NZP-type BaTi4(PO4)6, positive charge carriers (holes)
functional: r²SCAN + SOC
remark: The holes are so heavy that they may hop rather than move in bands, which the calculation assumes
absolute Seebeck coefficient S(T = 900 K) at doping level N = 1e+18 cm⁻³: 861 μV K⁻¹
absolute Seebeck coefficient S(T = 900 K) at doping level N = 1e+19 cm⁻³: 663 μV K⁻¹
absolute Seebeck coefficient S(T = 900 K) at doping level N = 1e+20 cm⁻³: 465 μV K⁻¹
absolute Seebeck coefficient S(T = 900 K) at doping level N = 1e+21 cm⁻³: 266 μV K⁻¹

magnesium metavanadate (C2/c, monoclinic), conduction-band electrons
functional: HSE06 + SOC
remark: The electrons are so heavy that they may hop rather than move in bands, which the calculation assumes
absolute Seebeck coefficient S(T = 900 K) at doping level N = 1e+18 cm⁻³: -858 μV K⁻¹
absolute Seebeck coefficient S(T = 900 K) at doping level N = 1e+19 cm⁻³: -660 μV K⁻¹
absolute Seebeck coefficient S(T = 900 K) at doping level N = 1e+20 cm⁻³: -461 μV K⁻¹
absolute Seebeck coefficient S(T = 900 K) at doping level N = 1e+21 cm⁻³: -263 μV K⁻¹

6H-rubidium magnesium hydride, positive charge carriers (holes)
functional: r²SCAN + SOC
absolute Seebeck coefficient S(T = 900 K) at doping level N = 1e+18 cm⁻³: 724 μV K⁻¹
absolute Seebeck coefficient S(T = 900 K) at doping level N = 1e+19 cm⁻³: 526 μV K⁻¹
absolute Seebeck coefficient S(T = 900 K) at doping level N = 1e+20 cm⁻³: 329 μV K⁻¹
absolute Seebeck coefficient S(T = 900 K) at doping level N = 1e+21 cm⁻³: 140 μV K⁻¹

In7AlP8 (F-43m, cubic), positive charge carriers (holes)
functional: HSE06 + SOC
absolute Seebeck coefficient S(T = 900 K) at doping level N = 1e+18 cm⁻³: 688 μV K⁻¹
absolute Seebeck coefficient S(T = 900 K) at doping level N = 1e+19 cm⁻³: 490 μV K⁻¹
absolute Seebeck coefficient S(T = 900 K) at doping level N = 1e+20 cm⁻³: 296 μV K⁻¹
absolute Seebeck coefficient S(T = 900 K) at doping level N = 1e+21 cm⁻³: 119 μV K⁻¹

marcasite-type ruthenium diarsenide (Pnnm, orthorhombic), positive charge carriers (holes)
functional: r²SCAN + SOC
remark: The undoped crystal's own electrons and holes change the coefficient by 10 μV/K or more up to 10¹⁸ per cm³ at 600 K and up to 10²⁰ at 900 K, and the second set's often at heavier doping and lower temperature too. Those values hang on the gap, and on giving electrons and holes the same relaxation time. r2SCAN usually makes a gap too narrow. HSE06 gives these bands a gap of 0.97 eV
absolute Seebeck coefficient S(T = 900 K) at doping level N = 1e+18 cm⁻³: 46 μV K⁻¹
absolute Seebeck coefficient S(T = 900 K) at doping level N = 1e+19 cm⁻³: 246 μV K⁻¹
absolute Seebeck coefficient S(T = 900 K) at doping level N = 1e+20 cm⁻³: 390 μV K⁻¹
absolute Seebeck coefficient S(T = 900 K) at doping level N = 1e+21 cm⁻³: 217 μV K⁻¹

orthorhombic zirconium(IV) nitride, conduction-band electrons
functional: r²SCAN + SOC
absolute Seebeck coefficient S(T = 900 K) at doping level N = 1e+18 cm⁻³: -722 μV K⁻¹
absolute Seebeck coefficient S(T = 900 K) at doping level N = 1e+19 cm⁻³: -527 μV K⁻¹
absolute Seebeck coefficient S(T = 900 K) at doping level N = 1e+20 cm⁻³: -328 μV K⁻¹
absolute Seebeck coefficient S(T = 900 K) at doping level N = 1e+21 cm⁻³: -124 μV K⁻¹

MgZn7O8 (P3m1), electrons
functional: r²SCAN + SOC
absolute Seebeck coefficient S(T = 900 K) at doping level N = 1e+18 cm⁻³: -451 μV K⁻¹
absolute Seebeck coefficient S(T = 900 K) at doping level N = 1e+19 cm⁻³: -258 μV K⁻¹
absolute Seebeck coefficient S(T = 900 K) at doping level N = 1e+20 cm⁻³: -100 μV K⁻¹

C16H6O8Pb2 (C2/m, monoclinic), conduction-band electrons
functional: HSE06 + SOC
absolute Seebeck coefficient S(T = 900 K) at doping level N = 1e+18 cm⁻³: -674 μV K⁻¹
absolute Seebeck coefficient S(T = 900 K) at doping level N = 1e+19 cm⁻³: -476 μV K⁻¹
absolute Seebeck coefficient S(T = 900 K) at doping level N = 1e+20 cm⁻³: -280 μV K⁻¹
absolute Seebeck coefficient S(T = 900 K) at doping level N = 1e+21 cm⁻³: -108 μV K⁻¹